With r2SCAN+U, we obtain for orthorhombic Cr2Mo4O9 (space group Pbcn, #60) a density of 6.42 g/cm³ and an energy above competing phases of 62 meV/atom.

Calculations on La2WN4 (space group Fddd) (no spin) with r2SCAN meta-GGA yield a density of 7.20 g/cm³ and a cohesive energy of 6.41 eV/atom.

With r2SCAN+U, we obtain for Co2AuO4H (space group R-3m) a density of 8.49 g/cm³ and an energy above competing phases of 5 meV/atom.

Calculations on monoclinic Au2CdSnSeTe3 (space group Cm, #8) with DFT (PBEsol) yield a density of 7.273 g/cm³, a mean distance to the nearest neighbour of 2.640 Å, a lattice constant a of 8.924 Å, a lattice constant b of 8.943 Å, a lattice constant c of 7.625 Å and a β of the conventional cell of 125.4 °.

With r2SCAN meta-GGA, we obtain for Ti3Co4Cu (space group P4/mmm) a density of 7.22 g/cm³, an energy above competing phases of 33 meV/atom, a cohesive energy of 4.88 eV/atom and a states at Fermi level of 0.43 per eV per atom.

With r2SCAN meta-GGA, we obtain for CeBiHf10O24 (space group P1) a density of 9.66 g/cm³, an energy above competing phases of 48 meV/atom and a cohesive energy of 7.36 eV/atom.

With r2SCAN meta-GGA, we obtain for Mg2PtHg (space group Fm-3m) a density of 10.55 g/cm³, an energy above competing phases of 38 meV/atom, a cohesive energy of 2.93 eV/atom and a states at Fermi level of 0.29 per eV per atom.

With r2SCAN meta-GGA, we obtain for tetragonal Cu8Ga (space group I4/mmm, #139) a density of 9.046 g/cm³, a mean distance to the nearest neighbour of 2.526 Å, a lattice constant a of 7.629 Å, a lattice constant c of 3.647 Å and a mean distance from the Cu site to its 12 nearest neighbours of 2.553 Å.

With r2SCAN+rVV10, we obtain for monoclinic La5Te7 (space group C2/m, #12) a density of 6.02 g/cm³, an energy above competing phases of 42 meV/atom, a cohesive energy of 5.06 eV/atom and a states at Fermi level of 0.17 per eV per atom.

With r2SCAN meta-GGA, we obtain for tetragonal CdSiN2 (space group I-42d, #122) a density of 5.95 g/cm³, an energy above competing phases of 23 meV/atom and a cohesive energy of 4.55 eV/atom.

Calculations on orthorhombic Mg2PdO4 (space group Cmmm, #65) with r2SCAN meta-GGA yield a density of 4.82 g/cm³, an energy above competing phases of -16 meV/atom and a cohesive energy of 4.65 eV/atom.

Calculations on monoclinic Cs5ReO6 (space group C2/m, #12) with rev-vdW-DF2 yield a density of 6.06 g/cm³ and an energy above competing phases of -13 meV/atom.

With r2SCAN+rVV10, we obtain for amorphous Al61Ba34Si5 oxynitride with 49% N (remark: a learned potential made the glass) a density of 4.136 g/cm³, a Young's modulus of 84.533 GPa, a mean coordination of the cations of 4.916, a mean bond length of 2.304 Å and a formation energy of -2.176 eV/atom.

With r2SCAN meta-GGA, we obtain for triclinic La3Co2C3 (space group P1, #1) a density of 6.40 g/cm³, an energy above competing phases of 263 meV/atom, a cohesive energy of 5.50 eV/atom and a states at Fermi level of 0.46 per eV per atom.

Calculations on orthorhombic Nd11Ir4Tl9 (space group Cmmm, #65) with r2SCAN meta-GGA yield a density of 10.82 g/cm³, an energy above competing phases of -32 meV/atom and a states at Fermi level of 0.60 per eV per atom.

With r2SCAN meta-GGA, we obtain for tetragonal ReAlSi (space group I4mm, #107) a density of 9.92 g/cm³, an energy above competing phases of 14 meV/atom and a cohesive energy of 5.78 eV/atom.

With r2SCAN+rVV10, we obtain for melt-quenched amorphous Al22.1Si12.4La3O62.5 (remark: a learned potential made the glass) a density of 3.150 g/cm³, a Young's modulus of 108.768 GPa, a mean coordination of the cations of 4.533, a mean bond length of 1.845 Å and a formation energy of -3.165 eV/atom.

With r2SCAN meta-GGA, we obtain for tetragonal TiLi (space group P4/nmm, #129) a density of 2.416 g/cm³, a mean distance to the nearest neighbour of 2.777 Å, a lattice constant a of 2.811 Å, a lattice constant c of 9.538 Å and a mean distance from the Li site to its 12 nearest neighbours of 3.093 Å.